Computed values

We ran r2SCAN meta-GGA on a D022 VPt₃(001) slab (I4/mmm) (half a layer of Pt termination above VPt) and found that its site-projected magnetic moment of the outermost V atoms is 0.08 μB.

We ran r2SCAN+U on a BaMn₃(P₂O₇)₂(010) slab (P2₁/c) (O (out of MnO₃) termination above PO, O, MnO₂ (out of MnO₃) and O) and found that its site-projected magnetic moment of the outermost Mn atoms is 4.11 μB.

We ran r2SCAN meta-GGA on an iron chromium sulfide(100) slab (C2/m) (half a layer of Fe termination above 2 S) and found that its site-projected magnetic moment of the outermost Fe atoms is 3.08 μB and its site-projected magnetic moment of the outermost Cr atoms is 2.66 μB.

We ran r2SCAN+rVV10 on a Eu₃As₂S₈(011̄2) slab (R3̄c) (2 S termination above Eu) and found that its site-projected magnetic moment of the outermost Eu atoms is 6.76 μB.